PET-OMat-S (machine-learned potential) gives FeSc3N in Pm-3m a volume of 16.8 Å^3/atom.